r²SCANh gives ordered Bi2Hf0.125Zr0.875O5 (Cm) a magnetic moment per atom of 0.00 Bohr magnetons per atom.
r2SCAN predicts that HfTiRu2 (P4/mmm) has an unscreened free-carrier plasma energy ħω_p of 4.42 eV, an energy of the lowest plasmon mode of 10.68 eV, a solar absorptance of an opaque sample of 45 %, a VLT (10 nm film) of 13 %, a hyperbolic bandwidth of 0.00 eV and an average interband ε₂ between 800 and 2500 nm of 21.
HSE03 gives Cd2AgSc (Fm-3m) a K_0 of 72 GPa.
r2SCAN gives Ru5Ta2B2As (P4/mbm) a V_zz(Ta) of 22.9 ×10²¹ V/m², an EFG asymmetry parameter η at the Ta site of 0.84, a Ta NQCC (absolute value) of 1753 MHz, a highest ν_NQR(Ta) of 347 MHz, a V_zz(B) of -0.26 ×10²¹ V/m² and an EFG asymmetry parameter η at the B site of 0.40.
r2SCAN predicts that AlPd12Mn3 (P4/mmm) has a Mn-3d N(E_F) per eV per Mn atom of 0.23, a Pd-4d N(E_F) per eV per Pd atom of 0.88 and an Al-3p N(E_F) per eV per Al atom of 0.21.
r²SCAN+U gives V2MnRaK2O8 (P-3m1) a magnetic moment per atom of 0.36 Bohr magnetons per atom.
r²SCAN+rVV10 predicts that C12H24INaO6 (R-3) has an electron effective mass in the ab plane of 1.2 m_e and a m_e*[001] of 0.85 m_e.
PBEsol predicts that Co2MnNiB2 (Fmm2) (+1.5% shear strain between [001] and [100]) has a lowest zone-center optical phonon frequency (negative if imaginary) of 119.6 cm⁻¹.